Computed values

r2SCAN+rVV10 with HSE06 band edges gives a film of PbS(100) on K2PtCl6(100) a VBM of PbS relative to K<sub>2</sub>PtCl<sub>6</sub> of 2.21 eV.